- B1 MnO, start: HSE06: spin-polarised G0W0 from HSE06 (with PBEsol+U's spin-orbit coupling added) band gap by G0W0 from HSE06 with spin-orbit coupling 3.71 eV, splitting of the conduction edge between the spins by G0W0 from HSE06 with spin-orbit coupling 0.00 eV, margin from the conduction edge up to the lowest empty d level by G0W0 from HSE06 with spin-orbit coupling 2.02 eV